First-principles data

Compound	Space group	Functional	Result	expt.
monoclinic Li3 Np1 Rh2 S6	C2/m, #12	r2SCAN	cohesive energy 4.39 eV per atom; ρ 5.33 g/cc; formation energy with SOC -1.241 eV per atom	-
zinc-blende boron monophosphide	-	AFQMC	cohesive energy 5.260 eV per atom	cohesive energy 984 kJ/mol, or 5.1 eV per atom (heats of formation)
RbCoUS3	Cmcm	r2SCAN	cohesive energy 4.76 eV per atom; ρ 5.28 g/cc	-
Li2Tl3NpF9	P-3m1	r2SCAN	cohesive energy 4.35 eV per atom; ρ 7.38 g/cc; formation energy with SOC -2.880 eV per atom	-
rhombohedral Cs1 Np1 Se1 Te1	R3m, #160	r2SCAN+rVV10	cohesive energy 4.32 eV per atom; ρ 6.39 g/cc; formation energy with SOC -1.536 eV per atom	-
monoclinic Au2 Ba6 Br1 I3	C2/m, #12	r2SCAN+rVV10	cohesive energy 3.62 eV per atom; ρ 5.66 g/cc; formation energy with SOC -1.384 eV per atom	-
monoclinic Li1 Np1 Pb2 Te4	P2/m, #10	r2SCAN+rVV10	cohesive energy 3.70 eV per atom; ρ 7.50 g/cc; formation energy with SOC -0.775 eV per atom	-